Cu$_{3}$(PO$_{4}$)$_{2}$ (cupric phosphate) [R3, No. 146] by r2SCAN → net moment 0.00 μB per atom